Calculated properties

compound & symmetry & theory & result \\
\hline
9R-zinc sulphide & - & HSE06 & conventional cell volume (hexagonal axes, Z = 9) 359.5 Å³ \\
Ta3B4 & Immm & AM05 & conventional cell volume (Z = 2) 142.4 Å³ \\
Ba2ZnAsN & P4/mmm & r2SCAN+rVV10 & conventional cell volume 124.9 Å³; number of atoms in the cell 5; volume per atom 24.98 Å³ \\
Y3ScAg4 & P4/mmm & r2SCAN & conventional cell volume (Z = 1) 182.6 Å³ \\
PbSnSTe & R3m & PBE & conventional cell volume (hexagonal axes, Z = 3) 360.3 Å³; volume per atom 30.03 Å³ \\
HfTiN & Cmmm & r2SCAN & conventional cell volume (12 atoms) 165.7 Å³; volume per atom 13.81 Å³ \\
Ti5NbSn3 & P63/mcm & r2SCAN & conventional cell volume 330.1 Å³; number of formula units Z 2 \\
AgTaMo2S6 & Cmcm & r2SCAN+rVV10 & conventional cell volume (40 atoms) 761.2 Å³ \\